crystal; symmetry; theory; result
AgTaP4O13; P212121; r²SCAN; "volume of the unit cell 1029 Å³; number of formula units Z 4"
AgLaF4; P4/mmm; r²SCAN; "volume of the conventional unit cell (Z = 1) 95.61 Å³; volume per atom 15.93 Å³"
Mn2AlSi; I4/mmm; r2SCAN+rVV10; cell volume (8 atoms) 98.25 Å³
Co3NiO3F2; P3m1; r2SCAN+rVV10; "cell volume V 90.18 Å³; number of atoms in the cell 9"
Gd3La5O12; P1; r²SCAN; "unit-cell volume 694.8 Å³; number of atoms in the cell 40; volume per atom 17.37 Å³"
MoPt2-type Ni2Cr; Immm; GGA-PBEsol; "volume of the conventional unit cell 62.95 Å³; number of formula units Z 2"
GeSb2Te4; I-4m2; PET-OMAD-S (machine-learned potential); "conventional cell volume 427.8 Å³; number of formula units Z 2; volume per atom 30.56 Å³"
alpha-Ga2O3; -; GFN1-xTB (tight binding); "unit-cell volume (hexagonal axes) 312.6 Å³; number of formula units Z 6; volume per atom 10.42 Å³"